Computed values

cubic V4SbTe8 [F-43m, no. 216] by r2SCAN+rVV10 -> mean Bader charge (V) 1.14 e, mean Bader charge (Sb) 0.39 e, mean Bader charge (Te) -0.62 e
AuP2 [Cmmm] by r2SCAN -> mean Bader charge (Au) -0.07 e, mean Bader charge (P) 0.03 e